Computed values

| Compound | Space group | Method | Remark | Total spin moment per formula unit [μB] |
|---|---|---|---|---|
| tetragonal NbRuBi | I4mm | r2SCAN+rVV10 | the magnetic order is undecided | 0.31 |